r2SCAN+rVV10 predicts that C8H20BiCuI5N in P-1, no. 2 has an electron density-of-states effective mass of 3.4 mₑ, a 300 K effective density of conduction-band states NC of 1.6e+20 cm⁻³, an energy distance from the lowest conduction band to the next of 0.00 eV, an effective mass (holes) of 9.0 mₑ, a m*_DOS,h of 5.7 mₑ and a valence-band effective DOS at 300 K of 3.4e+20 cm⁻³.
r2SCAN meta-GGA gives MgPtGe in F-43m, no. 216 a Pt 5d partial density of states at the Fermi level per eV per Pt atom of 0.30, a Ge 4s partial density of states at the Fermi level per eV per Ge atom of 0.065 and a Ge 4p partial density of states at the Fermi level per eV per Ge atom of 0.70.
r2SCAN meta-GGA gives Ta4Co5Sb5 in I-4, no. 82 an electron density-of-states effective mass of 4.1 mₑ, a 300 K effective density of conduction-band states NC of 2.1e+20 cm⁻³, an energy distance from the lowest conduction band to the next of 0.02 eV, an effective mass (holes) of 2.4 mₑ, a m*_DOS,h of 7.1 mₑ and a valence-band effective DOS at 300 K of 4.8e+20 cm⁻³.
r2SCAN meta-GGA predicts that Ba2Sr2Sn15 in R-3m has an absorption cross section per particle volume (C_abs/V) for a small sphere immersed in water, 400 to 700 nm of 11 μm²/μm³ and an absorption cross section per particle volume (C_abs/V) for a small sphere immersed in water, 700 to 1350 nm of 3.7 μm²/μm³.
HSE06 hybrid DFT gives alpha-Ga2O3 in R-3c a computed energy gap of 4.64 eV. Experiment gives it a band gap of 5.1 eV (α, corundum).
r2SCAN meta-GGA gives KNaSeO4 in I-4, no. 82 a number of 3p electrons per potassium atom in filled states of 6.0, a mean energy of the filled potassium 3p states measured from the valence band edge of -10.92 eV, a number of 4p electrons per selenium atom in filled states of 1.4, a mean energy of the filled selenium 4p states measured from the valence band edge of -4.64 eV, a number of 2p electrons per oxygen atom in filled states of 5.0 and a mean energy of the filled oxygen 2p states measured from the valence band edge of -1.53 eV.
HSE06 + spin-orbit coupling predicts that electrons in CaTiSi2O7 in C2 (remark: The electrons are so heavy that they may hop rather than move in bands, which the calculation assumes) has a largest ratio of power factor to scattering time at 300 K of 4.8 ×10¹⁰ W/(m K² s), a largest ratio of power factor to scattering time at 600 K of 5.7 ×10¹⁰ W/(m K² s) and a largest ratio of power factor to scattering time at 900 K of 6.4 ×10¹⁰ W/(m K² s).
r2SCAN+U predicts that Mg4VO5 in I4/m, no. 87 (at 300 kelvin) has a force from third-order IFCs as % of that from second-order IFCs at classical thermal displacements of 13, a percent 4-phonon contribution to τ⁻¹ of heat-carrying phonons of 6 and a Wigner coherence term as a percentage of total κL of 2.
r2SCAN meta-GGA gives Pb substituting for Al (site 1 of 3) in Mg5Al9 in R-3m (1 in 36) an average DOS within approximately ±0.4 eV of the Fermi level of 0.388 states/eV per atom.
rev-vdW-DF2 predicts that ZnAs2Te in R3m, no. 160 ((0001)-plane biaxial strain: +1%) has a volume per atom of 25.8 Å^3/atom.
SevenNet-0 (machine-learned potential) gives Au9AgIn2 in I4/mmm, no. 139 (I4/mmm site ordering, fraction of unlike pairs = 56%) a volume per atom of 18.7 Å^3/atom.
DFT (PBEsol) gives CaGe2 in I4_1/amd, no. 141 a magnetic moment of 0.00 μB/atom.
r2SCAN+rVV10 gives HfGeCl6 in P-31c, no. 163 an elastic stiffness C11 of 35.1 GPa, an elastic stiffness C12 of 19.5 GPa, an elastic stiffness C13 of 5.2 GPa, an elastic stiffness C33 of 22.5 GPa, an elastic stiffness C44 of 6.3 GPa and an elastic stiffness C15 of -1.9 GPa.
r2SCAN with HSE06 band edges gives Mg on La's site in orthorhombic LaGaO3 in Pnma (in the growth that favours it most) a formation energy at the VBM for charge state +1 of 2.23 eV and a formation energy at the VBM for charge state -1 of 3.96 eV.
r2SCAN+U and HSE06 predicts that SnVO4 in I4_1md, no. 109 (remark: signs depend on the cell's orientation) has a piezoelectric stress constant (e15) of 2.40 C/m², a piezoelectric stress constant (e31) of -0.02 C/m² and a piezoelectric stress constant (e33) of -1.13 C/m².
PET-OMat-S+D3(BJ) (machine-learned potential) predicts that the CsAuSe3(100) surface in C2/c, no. 15 (t_film = 9.1 Å) has a surface energy per unit area of 0.32 J/m^2.